DFT results

We ran HSE06 on IrAl5 (space group Pmmm) (+2.4% biaxial strain in the (010) plane) (remark: without LO-TO splitting) and found that its top optical phonon is 397 cm-1.
When monoclinic Hg$_{3}$As$_{2}$I$_{2}$ (space group #12) is calculated with LDA (remark: without LO-TO splitting), the top optical phonon is 225 cm-1.
When cubic lanthanum silver manganese oxide La$_{7}$AgMn$_{8}$O$_{24}$ (space group #221) is calculated with r2SCAN+U (remark: has imaginary modes; without LO-TO splitting), the top optical phonon is 620 cm-1.
We ran r2SCANh on monoclinic barium tungsten oxide Ba$_{7}$W$_{4}$O$_{19}$ (space group #12) (remark: without LO-TO splitting) and found that its top optical phonon is 870 cm-1.
When rhombohedral Pb$_{4}$SnS$_{4}$Se (space group #166) is calculated with MACE-MPA-0 (machine-learned potential) (remark: without LO-TO splitting), the top optical phonon is 238 cm-1.
We ran LDA on C11b Ti$_{2}$Pd (-1.5% uniaxial strain along [100]) (remark: without LO-TO splitting) and found that its top optical phonon is 324 cm-1.
When monoclinic tin tungsten oxide Sn$_{3}$WO$_{6}$ (space group #15) is calculated with r2SCAN+rVV10 (remark: without LO-TO splitting), the top optical phonon is 906 cm-1.
We ran PET-OMAD-S (machine-learned potential) on trigonal Hf$_{3}$CN$_{2}$ (space group #164) (remark: without LO-TO splitting) and found that its top optical phonon is 629 cm-1.
We ran HSEsol on AgCu2 (space group P63/mmc) (remark: without LO-TO splitting) and found that its top optical phonon is 230 cm-1.
We ran vdW-DF-C09 on cubic IrCd$_{2}$ intermetallic (space group #225) (on the lattice of IrIn2) (remark: without LO-TO splitting) and found that its top optical phonon is 144 cm-1.
When hexagonal Pb$_{8}$SSe$_{7}$ (space group #187) is calculated with PET-OMat-S (machine-learned potential) (remark: without LO-TO splitting), the top optical phonon is 179 cm-1.
We ran r2SCAN on tetragonal beryllium gallium aluminum selenide BeGaAlSe$_{4}$ (space group #82) (remark: without LO-TO splitting) and found that its top optical phonon is 478 cm-1.
We ran r2SCAN+U on monoclinic zinc tantalum molybdenum oxide Zn$_{2}$TaMoO$_{6}$ (space group #11) (remark: without LO-TO splitting) and found that its top optical phonon is 782 cm-1.
We ran PBEsol on KScPo2 (space group P63/mmc) (remark: without LO-TO splitting) and found that its top optical phonon is 224 cm-1.
We ran SevenNet-l3i5+D3(BJ) (machine-learned potential) on CaMg5P4 (space group P-3m1) (+2.4% biaxial strain in the (0001) plane, other dimensions held) (remark: without LO-TO splitting) and found that its top optical phonon is 290 cm-1.
When orthorhombic barium dysprosium cobalt oxide BaDy$_{2}$CoO$_{5}$ (space group #71) is calculated with r2SCAN+U (remark: has imaginary modes; without LO-TO splitting), the top optical phonon is 790 cm-1.